Within PET-OMAD-S (machine-learned potential), In2GaAlSb3As (Cm, No. 8) is found to have a unit cell volume of 960.1 Å³, a number of atoms in the cell of 32 and a volume per atom of 30.00 Å³. Within PET-MAD-S 1.6 (machine-learned potential), Cd2HgSeTe2 (Cm, No. 8) is found to have a unit cell volume of 398.1 Å³ and a number of formula units Z of 2. GaSeCl (P21/m, No. 11) was studied in rVV10, where its unit cell volume (Z = 2) equals 157.3 Å³. InSiSe3 (P-31m) was studied in hybrid DFT (HSE06), where its unit cell volume (10 atoms) equals 278.4 Å³. Within DFT-PBE, Cs3AlF6 (Fm-3m, No. 225) is found to have a unit cell volume (40 atoms) of 837.6 Å³. Within r2SCAN+rVV10, Co5IrNi3 (P31m, No. 157) is found to have a unit cell volume of 99.51 Å³ and a number of atoms in the cell of 9. HgZnO2 (I-42d, No. 122) was studied in DFT (LDA) (remark: doubtful: it relaxed to a cell whose proportions differ from the given one's by over 8%), where its unit cell volume equals 217.8 Å³ and its number of formula units Z equals 4. MgNiRuSi (F-43m, No. 216) was studied in DFT (r2SCAN), where its unit cell volume equals 198.9 Å³, its number of formula units Z equals 4 and its volume per atom equals 12.43 Å³. Within hybrid DFT (HSE06), RhGe2 (Fm-3m, No. 225) is found to have a unit cell volume of 201.7 Å³ and a number of formula units Z of 4. Li5PS4Cl2 (Amm2, No. 38) was studied in DFT (r2SCAN), where its unit cell volume equals 445.7 Å³ and its number of atoms in the cell equals 24. Cs2NaInCl6 (Fm-3m, No. 225) was studied in r2SCAN+rVV10, where its unit cell volume (Z = 4) equals 1146 Å³. Within r2SCAN+D3(BJ), Pt5Ag3 (R-3m, No. 166) is found to have a unit cell volume (hexagonal axes, 24 atoms) of 373.4 Å³. Within DFT (r2SCAN), Ti4TaV3N4 (I4mm, No. 107) is found to have a unit cell volume of 276.0 Å³, a number of formula units Z of 2 and a volume per atom of 11.50 Å³. Within DFT-PBEsol, LiFe2ZnAs2 (P4mm) is found to have a unit cell volume (6 atoms) of 83.12 Å³. TiNbC2 (P-6m2, No. 187) was studied in DFT-PBEsol, where its unit cell volume equals 49.45 Å³ and its number of atoms in the cell equals 4. TiNbRu2 (Cmcm, No. 63) was studied in DFT-PBEsol, where its unit cell volume equals 237.0 Å³ and its number of atoms in the cell equals 16. Ge3Si3N8 (P-6, No. 174) was studied in DFT-PBEsol, where its unit cell volume equals 161.0 Å³ and its number of formula units Z equals 1. RuZrNbN2 (R3m, No. 160) was studied in PET-OMat-S (machine-learned potential), where its unit cell volume (hexagonal axes, 15 atoms) equals 189.3 Å³. Li7Au3Bi6 (I-43d, No. 220) was studied in DFT (r2SCAN), where its unit cell volume (Z = 8) equals 2834 Å³. TaRuCoAl (P4mm, No. 99) was studied in PET-OMat-S (machine-learned potential), where its unit cell volume (Z = 1) equals 56.31 Å³. Zn4HgTe5 (R3m, No. 160) was studied in BEEF-vdW, where its unit cell volume (hexagonal axes) equals 952.2 Å³ and its number of formula units Z equals 3. Within DFT (r2SCAN), SmSn4Sb3Te2 (R-3m, No. 166) is found to have a unit cell volume (hexagonal axes) of 945.6 Å³ and a number of atoms in the cell of 30. Bi2CdS4 (C2/m) was studied in r2SCAN+rVV10, where its unit cell volume equals 682.6 Å³, its number of atoms in the cell equals 28 and its volume per atom equals 24.38 Å³. Within DFT-PBE, CsPb2Nb3O10 (P4/mmm, No. 123) is found to have a unit cell volume (16 atoms) of 249.0 Å³. Within DFT (r2SCAN), Rb3NbO4 (Pnma, No. 62) is found to have a unit cell volume (32 atoms) of 693.4 Å³. LaTaSiO6 (P312, No. 149) was studied in DFT (r2SCAN), where its unit cell volume equals 113.6 Å³, its number of formula units Z equals 1 and its volume per atom equals 12.62 Å³. AgGaGe5 (P4/mmm) was studied in MACE-MPA-0 (machine-learned potential), where its unit cell volume equals 140.4 Å³ and its number of formula units Z equals 1. Within hybrid DFT (HSE06), SrScSiH (P-6m2, No. 187) is found to have a unit cell volume of 83.20 Å³ and a number of atoms in the cell of 4. rhombohedral AlF3 was studied in DFT (LDA), where its unit cell volume (hexagonal axes) equals 244.9 Å³ and its number of atoms in the cell equals 24. LaRhTeO6 (P-31c, No. 163) was studied in hybrid DFT (HSE06), where its unit cell volume equals 244.6 Å³ and its number of formula units Z equals 2. Within hybrid DFT (HSE06), La2Tc3O9 (Imma, No. 74) is found to have a unit cell volume of 724.1 Å³, a number of formula units Z of 4 and a volume per atom of 12.93 Å³. LuCuO2 (P63/mmc) was studied in hybrid DFT (HSE06), where its unit cell volume (Z = 2) equals 117.4 Å³ and its volume per atom equals 14.67 Å³.